First-principles data

Within Stillinger-Weber (force field), Zn2SSe (space group P-4m2) (at 4.5 GPa) is found to have a wavenumber of the lowest-lying optical phonon at the Brillouin zone centre (negative if imaginary) of 83.79 cm⁻¹.
CuGa₂SbS₂ (space group I-4m2, no. 119) was studied in GGA-PBEsol, where its wavenumber of the lowest-lying optical phonon at the Brillouin zone centre (negative if imaginary) equals 49.22 cm⁻¹.
MgHgZn3Te5 (space group R3m) was studied in GGA-PBEsol, where its wavenumber of the lowest-lying optical phonon at the Brillouin zone centre (negative if imaginary) equals 20.30 cm⁻¹.
Within LDA, Pd₅Ag (space group P4/mmm, no. 123) is found to have a wavenumber of the lowest-lying optical phonon at the Brillouin zone centre (negative if imaginary) of 70.05 cm⁻¹.
ordered GeSe₀.₅Te₀.₅ (space group I-42d, no. 122) was studied in GGA-PBEsol, where its wavenumber of the lowest-lying optical phonon at the Brillouin zone centre (negative if imaginary) equals -77.19 cm⁻¹.
Sr2Au (space group Cmce) (on the lattice of Ba2Au) was studied in AM05 (remark: doubtful: it relaxed to a cell whose proportions differ from the given one's by over 8%), where its wavenumber of the lowest-lying optical phonon at the Brillouin zone centre (negative if imaginary) equals 14.68 cm⁻¹.
Within r²SCAN, InScCu₂O₂Te₂ (space group P4mm, no. 99) is found to have a wavenumber of the lowest-lying optical phonon at the Brillouin zone centre (negative if imaginary) of 12.87 cm⁻¹.
Within r²SCAN, AgTlGeF₆ (space group P312, no. 149) (under biaxial strain of -3% in the (0001) plane) is found to have a wavenumber of the lowest-lying optical phonon at the Brillouin zone centre (negative if imaginary) of -49.26 cm⁻¹, a relative permittivity εr (electronic contribution, averaged over directions) of 2.350, a directionally averaged long-wavelength refractive index of 1.533 and a birefringence Δn (ne − no) of -0.011.
Within PET-MAD-S 1.6+D3(BJ) (machine-learned potential), CO₂ (space group P4₂/mnm, no. 136) (at p = 2 GPa) is found to have a wavenumber of the lowest-lying optical phonon at the Brillouin zone centre (negative if imaginary) of 127.1 cm⁻¹.
TiVMo2N2 (space group Amm2) was studied in GGA-PBEsol, where its wavenumber of the lowest-lying optical phonon at the Brillouin zone centre (negative if imaginary) equals -73.25 cm⁻¹.
Within MACE-MPA-0 (machine-learned potential), ThCr2Si2-type LaCo2P2 (space group I4/mmm) (at 4 GPa) is found to have a wavenumber of the lowest-lying optical phonon at the Brillouin zone centre (negative if imaginary) of 115.0 cm⁻¹.
3R-MoS₂ was studied in PET-OMat-S+D3(BJ) (machine-learned potential), where its wavenumber of the lowest-lying optical phonon at the Brillouin zone centre (negative if imaginary) equals 284.6 cm⁻¹.
V₃Se₂ (space group I4/mmm, no. 139) was studied in r²SCAN+D3(BJ), where its wavenumber of the lowest-lying optical phonon at the Brillouin zone centre (negative if imaginary) equals 64.16 cm⁻¹.
Pt₂CoAl₃ (space group P4/mmm, no. 123) (+1.5% strain applied along the [110] axis) was studied in HISS, where its wavenumber of the lowest-lying optical phonon at the Brillouin zone centre (negative if imaginary) equals 50.74 cm⁻¹.
MgAg2Al2 (space group C2/m) (+3.6% biaxial strain in the (001) plane, other dimensions held) was studied in HSE, where its wavenumber of the lowest-lying optical phonon at the Brillouin zone centre (negative if imaginary) equals 55.26 cm⁻¹.
LuSH (space group P63/mmc) was studied in r²SCAN, where its wavenumber of the lowest-lying optical phonon at the Brillouin zone centre (negative if imaginary) equals 91.35 cm⁻¹.
Within r²SCAN, LaHf₂CoIr (space group Cmcm, no. 63) is found to have a wavenumber of the lowest-lying optical phonon at the Brillouin zone centre (negative if imaginary) of 45.05 cm⁻¹.
Ga₂Al₂BP₅ (space group R3m, no. 160) (+1.5% biaxial strain in (10-10), no Poisson relaxation) was studied in r²SCAN, where its wavenumber of the lowest-lying optical phonon at the Brillouin zone centre (negative if imaginary) equals 70.77 cm⁻¹.
Na₂ZnSiS₂Se₂ (space group Fmm2, no. 42) (under biaxial strain of +2.4% in the (010) plane) was studied in GGA-PBEsol, where its wavenumber of the lowest-lying optical phonon at the Brillouin zone centre (negative if imaginary) equals 63.01 cm⁻¹, its relative permittivity εr (electronic contribution, averaged over directions) equals 4.784 and its directionally averaged long-wavelength refractive index equals 2.187.
Within GGA-PBEsol, zincblende GaAs (space group F-43m, no. 216) (+3.6% strain applied along the [111] axis) is found to have a wavenumber of the lowest-lying optical phonon at the Brillouin zone centre (negative if imaginary) of 246.8 cm⁻¹.
Within GAM, B₂NP (space group Pmc2₁, no. 26) is found to have a wavenumber of the lowest-lying optical phonon at the Brillouin zone centre (negative if imaginary) of 268.7 cm⁻¹.
Within GGA-PBEsol, Mg₂ZnO₃ (space group P4/nmm, no. 129) is found to have a wavenumber of the lowest-lying optical phonon at the Brillouin zone centre (negative if imaginary) of 112.2 cm⁻¹, a mean κ_lat (T = 300 K) of 13.64 W/m-K, a κ_lat ⊥ c at 300 K of 15.74 W/m-K, a lattice contribution to the c-axis thermal conductivity at 300 K of 9.452 W/m-K and an average κL at 300 K (isotopically pure) of 14.01 W/m-K.
Ag₂CuAl₄ (space group R3m, no. 160) was studied in MACE-MPA-0 (machine-learned potential), where its wavenumber of the lowest-lying optical phonon at the Brillouin zone centre (negative if imaginary) equals 43.20 cm⁻¹.
CaCo2Si2 (space group I4/mmm) (+2% uniaxial strain along [110]) was studied in GGA-PBEsol, where its wavenumber of the lowest-lying optical phonon at the Brillouin zone centre (negative if imaginary) equals 204.5 cm⁻¹.